compound, space group, case, method, remark, result, lab value
fcc Ag, -, +0.75% (001) biaxial strain, DFT (PBEsol), "doubtful: the k-mesh, or the interpolation on it, may be too coarse", intrinsic resistivity at 300 K 2 μΩ-cm, "unstrained Ag (fcc, Fm-3m): resistivity = 1.6 μΩ cm (293 K)"
Lu3ScPd4, Im-3m, "wavelength: 633, thickness: 10", "PBEsol, for the best-conducting or the mean polarisation", -, lowest plasmon energy (best-conducting or mean polarization) 11.43 eV, -
SrZnOSe, P6_3mc, -, DFT (r2SCAN), -, calculated band gap 2.6 eV, -
HfAlCN, P3m1, -, DFT (PBE), doubtful: the gap is so narrow that the bands may be inverted, effective mass of electrons 0.31 m_0, -
LaNi2RuB2, Cccm, -, DFT (r2SCAN), -, formation enthalpy -0.4 eV/atom, -
Li2Cd3SiAs4, I-42m, -, DFT (r2SCAN), -, formation enthalpy -0.4 eV/atom, -
α-B, R-3m, -, DFT (PBEsol), -, bulk modulus 218 GPa, B (phase not stated): bulk modulus = 178 GPa
GdRu, Pm-3m, -, DFT (r2SCAN), -, mass per unit volume 10.78 g/cm3; cohesive energy E_c 5.37 eV/atom; density of states at the Fermi level 0.616 per eV per atom, -
CoAl3, P4/mmm, -, EAM (force field), -, bulk modulus 87 GPa, -
TiTaW2, P4mm, -, DFT (PBEsol), -, mean atomic volume 16 Å³ per atom, -
MgZrSe2, P6_3/mmc, -, DFT (r2SCAN), -, mean atomic volume 20 Å³ per atom, -
NbOs3, Pm-3m, -, DFT (r2SCAN), -, net magnetization 0.0 μB per atom, -
rock-salt LaS, Fm-3m, +3% biaxial strain in the (001) plane, DFT (PBE), -, "near-Fermi-level density of states (DOS, window half-width ≈ 0.2 eV) 0.607 states/eV per atom; mean Fermi speed 6.532 10⁵ m/s; free-carrier plasma energy averaged over all directions 5.556 eV; unscreened plasma energy in the basal plane 5.431 eV; ω_p ∥ c 5.798 eV; bulk resistivity × MFP, directional mean 11.58 10⁻¹⁶ Ω m²", -
Fe2InCrS6, P-1, -, DFT (r2SCAN), the magnetic order is undecided, net magnetization 0.3 μB per atom, -
YScGaN3, P3m1, -2.25% (0001) biaxial strain, DFT (PBEsol), -, harmonic average of the effective mass of holes over crystal directions 0.553 m_0; shear modulus (VRH average) 101.7 GPa; E_VRH 265.3 GPa; elastic constant C11 400.1 GPa; elastic constant C12 165.7 GPa, -
"silicon (dopant: gallium, concentration: 10^19.78 atoms/cm³, growth temperature: 1200 °C)", -, -, VASP (PBEsol with hybrid band edges), "in holes, at the solubility limit", log10 of the doping limit in cm⁻³ 20.04, -
NiGa, P6/mmm, -, isotropic Eliashberg theory in PBEsol, -, isotropic Migdal–Eliashberg critical temperature 0.0 K, -
wurtzite AlN, P6_3mc, at a pressure of 3 GPa, DFT (PBEsol), -, effective mass of electrons 0.30 m_0, -
LiBeAs, P4/nmm, -, PET-OMAD-S (machine-learned potential), -, formation enthalpy -0.5 eV/atom, -
Ac3In, Pm-3m, -, DFT (PBEsol), -, net magnetization 0.0 μB per atom, -
"BAs:Be (N_Be = 10^19.67 cm⁻³, T_growth = 875 °C, anion share = 0.6)", -, -, "HSE (25% exact exchange, 33% in cubic BN) defect energies in mass action", "in holes, at the solubility limit", log10 of the doping limit in cm⁻³ 18.95, -
SrThN2, R-3m, -, r2SCAN+rVV10, -, mass per unit volume 7.97 g/cm3; decomposition energy ΔE_d (compound minus competing phases) -184 meV/atom; cohesive energy E_c 6.09 eV/atom, -
NaLi2Cu3O6, C2/m, -, hybrid DFT (HSE06), -, formation enthalpy -1.0 eV/atom, -
Co2Cr3MoO8, R-3m, -, DFT (r2SCAN), -, mass per unit volume 5.57 g/cm3; decomposition energy ΔE_d (compound minus competing phases) 79 meV/atom; cohesive energy E_c 5.42 eV/atom, -
ordered Hf0.75Zr0.25N, Pm-3m, -, PET-OMat-S (machine-learned potential), -, polycrystalline P-wave velocity 5.976 km s⁻¹; polycrystalline transverse sound velocity 3.333 km s⁻¹; θ_D^el 485.8 K, -
LiBiCl2Br2, Cmmm, "two-dimensional crystal, 3-layer stack", PBEsol+D3(BJ), -, energy of cleavage 0.4 J m⁻², -
RhBe3, P6_3/mmc, -, DFT (PBE), -, net magnetization 0.0 μB per atom, -
La2Be2O5, Ima2, -, hybrid DFT (HSE06), -, calculated band gap 4.9 eV, -
SmAgSe2, P3m1, "temperature: 300, carriers: holes, doping: 19", AMSET in r2SCAN with spin-orbit coupling, -, thermoelectric power from AMSET for 10¹⁹ holes/cm³ at 300 K 254 μV/K, -
hexagonal LaCl3, -, "(0001) biaxial strain, ε_∥ = -4.5%, ε_⊥ = 0", DFT (PBEsol), -, ⟨d_NN⟩ 2.840 Å; shortest Cl–X distance (X in the first shell) 2.840 Å; longest Cl–X distance (X = first-shell neighbor) 2.890 Å, -
CsCl-type CaTl, Pm-3m, +3.38% shear strain between [001] and [110], DFT-LDA, -, frequency of the lowest Γ-point optical mode (negative values denote imaginary frequencies) 129.0 cm^-1, -
Mo3Ag, Pm-3n, -, BLYP, -, "near-Fermi-level density of states (DOS, window half-width ≈ 0.2 eV) 0.905 states/eV per atom", -